Within HSE06, an interstitial hydrogen atom (H_i) in trilithium heptaphosphide [P212121, No. 19] is found to have a (-/+) charge transition level above the VBM of 1.37 eV and a (-/+) charge transition level below the CBM of 1.17 eV.
CrTeS [P3m1, No. 156] (evaluated at temperature T = 300 K) was studied in r²SCAN+rVV10, where its wavenumber below which vibrational modes carry 50% of the heat current equals 43 1/cm and its wavenumber below which vibrational modes carry 90% of the heat current equals 82 1/cm.
Ca3Ni3Zn [Cmcm] was studied in r2SCAN, where its ε2^inter(3 eV) equals 10 and its ε2^inter(5 eV) equals 2.9.
Within r2SCAN, InPd12La4 [Im-3m, No. 229] is found to have a spectral reflectance R(λ) at 450 nm of 51 %, a spectral reflectance R(λ) at 550 nm of 47 %, a spectral reflectance R(λ) at 633 nm of 47 % and a spectral reflectance R(λ) at 650 nm of 47 %.
Within PBEsol, platinum at the rhodium position (PtRh) (site 2 of 3) in Rh5FeMg4 [P4/mmm, No. 123] (x_Pt = 20%) is found to have a lattice constant a of 3.069 Å, a c lattice constant of 15.32 Å, an avg. dopant–NN distance (14 neighbors) of 2.837 Å and a relative change in volume per atom of 1.036 %.
Within r2SCAN, BeCd3O4 [Pmn21, No. 31] (remark: signs depend on the cell's orientation) is found to have a linear EO (Pockels) coefficient r33 of -3.95 pm/V, a linear EO (Pockels) coefficient r13 of 3.64 pm/V, a linear EO (Pockels) coefficient r51 of 3.26 pm/V, a linear EO (Pockels) coefficient r42 of 2.95 pm/V and a linear EO (Pockels) coefficient r23 of 2.77 pm/V.
eta-Fe3Mo3N was studied in r2SCAN, where its N quadrupolar coupling magnitude equals 0.070 MHz and its N NQR frequency ν_NQR (highest line) equals 0.053 MHz.
Au substituting for Mg in MgAg2Zn [Fm-3m] (1 in 8) was studied in r²SCAN+SOC, where its density of states within about 0.4 eV of the Fermi energy equals 0.273 states/eV per atom.
Within r²SCAN+rVV10, a (012)-oriented surface of CdBaPo2 [Pnma, No. 62] (remark: perhaps lowered by a distortion) is found to have a surface formation energy of 0.5 J/m^2.
trigonal MgBr2(0001) grown on orthorhombic BaPdS2(010) was studied in r²SCAN+rVV10, where its work of interfacial separation equals 0.244 J/m^2, its shortest interatomic distance across the interface equals 3.35 Å and its dipole potential step across the interface equals -0.00737 eV.
MoWO6 [Pmn21, No. 31] was studied in r²SCAN+rVV10, where its bulk modulus B0 equals 69 GPa.
In experiments on the interface of Si with Si0.75Ge0.25, the conduction band offset is 0 eV (in size, film, strained, on unstrained Si (y = 0), error 60 meV, in situ x-ray photoemission) and the valence band offset is 180 meV (Si0.75Ge0.25's edge is the higher, film, strained, on unstrained Si (y = 0), error 60 meV, in situ x-ray photoemission). Within HSE06 + spin-orbit coupling, Si1−xGex (x = 0.25)/Si on Si0.25Ge0.75(001) is found to have a conduction band offset Ec(Si) − Ec(Si0.75Ge0.25) of -0.198 eV, a valence band offset Ev(Si0.75Ge0.25) − Ev(Si) of 0.122 eV, a calculated energy gap of Si0.75Ge0.25 of 0.704 eV and a calculated energy gap of Si of 0.627 eV.
Within r2SCAN, Ag6SbAsS6 [R3, No. 146] is found to have a shear modulus G of 9.6 GPa, a modulus of elasticity of 26.1 GPa, a Poisson ratio of 0.36, a ρ_calc of 5.51 g cm⁻³, a bulk modulus of elasticity of 30.3 GPa and an elastic anisotropy index Aᵁ of 1.1.
Within r²SCAN shifted to the HSE06 gap, FeON [I4/mmm, No. 139] is found to have a refractive index n (λ → ∞) of 3.35, a high-frequency relative permittivity of 11.2, a double refraction at long wavelengths of 2.329, a 589 nm birefringence of 7.095 and an E_onset (direct absorption, α = 1/μm) of 1.74 eV.
Zr4CoP [P4/mcc] was studied in r2SCAN, where its Co quadrupolar coupling magnitude equals 8.81 MHz, its Co NQR frequency ν_NQR (highest line) equals 1.89 MHz, its Vzz at the P nucleus equals 7.63 ×10²¹ V/m² and its electric field gradient asymmetry η at the phosphorus nucleus equals 0.00.
A (011)-oriented surface of sodium tetraiodoaluminate [Pnma, No. 62] (terminated by I over I and I, from the bulk band edges) was studied in HSE06, where its surface IP equals 6.9 eV.
YNH3Br3 [P-1, No. 2] was studied in HSE06, where its calculated VBM–CBM gap equals 5.0 eV.
Within r²SCAN+rVV10, Nb6EuCl18 [R-3, No. 148] is found to have a magnetic moment on the niobium atom of 0.03 Bohr magnetons.
Within r²SCAN+rVV10, amorphous 76Ta2O5-24Bi2O3 (mol%) (remark: a learned potential made the glass) is found to have an average Born effective charge of Bi of 4.34 e, an average Born effective charge of O of -2.53 e and an average Born effective charge of Ta of 6.11 e.
Within r2SCAN, Ti2AuZn2 [P4/mbm] is found to have a ΔEf of -0.3 eV atom⁻¹.
Within r2SCAN, BiPd8Fe2 [C2/m, No. 12] is found to have a C46 of 3.0 GPa.
Within r²SCAN+U shifted to the HSE06 gap, BaLa3Cr3TiO12 [P2/c] is found to have an E_onset (direct absorption, α = 1/μm) of 3.51 eV, a calculated energy difference ΔE (absorption onset minus band gap) of 0.04 eV, an E_onset (direct absorption, α = 10/μm) of 4.06 eV, a linear absorption coefficient (direct transitions, 589 nm) of 0.00 per μm and an ideal PCE at 0.5 μm absorber thickness (direct transitions only) of 1.2 %.
Within PBEsol, Cs2Pb2Br3Cl3 [Cm] is found to have a one-third of the trace of the high-frequency dielectric tensor of 3.917 and a directionally averaged long-wavelength refractive index of 1.979.
Within r2SCAN, ZrMg3Sc2 [P4/mmm, No. 123] is found to have a ⟨μ_spin(Sc)⟩ including induced moments of 0.18 Bohr magnetons and a ⟨μ_spin(Zr)⟩ including induced moments of 0.09 Bohr magnetons.
Within r²SCAN + spin-orbit coupling, C10H10Br2O6 [Cc] is found to have a hole-band spin splitting of 0.00 meV and a spin splitting ΔCB of 0.00 meV.
Within r²SCAN with HSE06 band edges, a selenium-on-zinc antisite (SeZn) in zinc gallium selenide [P-42m, No. 111] (under the most favorable growth conditions for the defect) is found to have a defect formation energy ΔHD,q (q = +2, EF = EV) of 0.41 eV, a defect formation energy ΔHD,q (q = +1, EF = EV) of 0.78 eV, a defect formation energy ΔHD,q (q = 0, EF = EV) of 1.51 eV, a defect formation energy ΔHD,q (q = -1, EF = EV) of 3.22 eV and a defect formation energy ΔHD,q (q = -2, EF = EV) of 5.13 eV.
CeCa2KBr8 [P2/m, No. 10] was studied in r²SCAN+U, where its VB1–VB2 splitting in the spin channel of the VBM equals 0.92 eV and its magnitude of the VBM offset between spin channels equals 0.92 eV.
Within r2SCAN, W2CoPt [I4/mmm] is found to have a size of the spin moment per cobalt atom with spin-orbit interaction included of 1.30 Bohr magnetons.
C10H8F2O2 [P-1, No. 2] was studied in r²SCAN+rVV10, where its C44 equals 11.8 GPa, its C55 equals 8.7 GPa, its C66 equals 7.8 GPa, its C14 equals -0.4 GPa, its C15 equals 2.2 GPa and its C16 equals -1.3 GPa.
ZrIn2Cl6 [P-31m, No. 162] (6 GPa) was studied in r²SCAN+rVV10, where its dilatation ΔV/V equals -21.51 %.
In the lab, Se (P3121) shows a surface ionisation energy of 6 eV (photoemission threshold). Within HSE06, the (11-20) surface of trigonal Se [P3121] (ending in Se over 2 Se, from the bulk band edges) is found to have a surface IP of 5.6 eV.
Within HSE06, Sn7Ge9 [P3m1, No. 156] is found to have a calculated VBM–CBM gap of 0.0 eV.